Ba₄Fe₇La₂O₁₅ (Cmmm); PBE+U; cell volume V: 835.5 Å³; number of atoms in the cell: 56
Al₂B₆Ga (R3̄m); DFT-PBEsol; volume of the conventional unit cell (hexagonal axes, 27 atoms): 236.4 Å³
Ba3P2S8 (R-3m); r2SCAN+rVV10; unit-cell volume (hexagonal axes): 977.0 Å³; number of formula units Z: 3
GaMnNi₂ (I4/mmm); MACE-MPA-0 (machine-learned potential); conventional cell volume (Z = 2): 97.45 Å³; volume per atom: 12.18 Å³
VTaS4 (P2/c); DFT-HSE06; unit-cell volume: 217.9 Å³; number of atoms in the cell: 12; volume per atom: 18.16 Å³
CdMg₃Se₈Zn₄ (P3m1); PET-MAD-S 1.6 (machine-learned potential); unit cell volume: 397.0 Å³; number of formula units Z: 1
Hg₃SSeTe (Cm); DFT-r2SCAN; conventional cell volume: 362.0 Å³; number of atoms in the cell: 12
AuNaS₂ (C2/m); DFT-r2SCAN; cell volume: 181.7 Å³; number of formula units Z: 2
Al₃H₆KO₁₄S₂ (R3̄m); B3LYP; volume of the unit cell (hexagonal axes, 78 atoms): 764.4 Å³
Ac₂HNTe (I4̄m2); DFT-r2SCAN; cell volume (Z = 2): 244.9 Å³
V3GeO8 (Immm); DFT-PBEsol; volume of the conventional unit cell: 231.7 Å³; number of atoms in the cell: 24
Co₃FeY₂ (P6₃/mmc); DFT-PBEsol; cell volume (Z = 2): 178.4 Å³; volume per atom: 14.87 Å³
GaInN₆Sc₄ (Cm); PET-OMat-S (machine-learned potential); unit-cell volume (Z = 2): 326.6 Å³
C₂SiTi (P6₃mc); DFT-PBEsol; cell volume: 92.46 Å³; number of atoms in the cell: 8
silicon monotelluride (SiTe) (Cmc2₁); SCAN+rVV10; unit cell volume: 228.6 Å³; number of formula units Z: 4
Al₅As₃Bi₂ (R3m); DFT-r2SCAN; unit cell volume (hexagonal axes): 790.0 Å³; number of formula units Z: 3
C₃Fe₆N₂ (R3̄m); DFT-r2SCAN (remark: doubtful: a missing or small moment may come from starting with too little spin, or none); conventional cell volume (hexagonal axes): 298.3 Å³; number of formula units Z: 3
CaGaTi (P4/nmm); vdW-DF3-opt2; volume of the conventional unit cell: 134.3 Å³; number of atoms in the cell: 6
IrO₄Sn (Cmmm); SevenNet-l3i5 (machine-learned potential); unit-cell volume: 142.8 Å³; number of atoms in the cell: 12
Ag₇B₂₄O₄₀Tl (P1); r2SCANh; cell volume V (72 atoms): 673.9 Å³; volume per atom: 9.360 Å³
B₁₆Ga₄Hf₂Mg₂Sc₅ (R3̄m); DFT-r2SCAN; volume of the conventional unit cell (hexagonal axes): 984.0 Å³; number of atoms in the cell: 87
Cu₂MoTi (Pmn2₁); vdW-DF; unit cell volume (Z = 2): 117.0 Å³
Al₂BGaN₄ (I4̄); MS1; unit-cell volume: 150.3 Å³; number of formula units Z: 2
CCdZr₃ (Pm3̄m); DFT-HSE06; unit cell volume (5 atoms): 94.34 Å³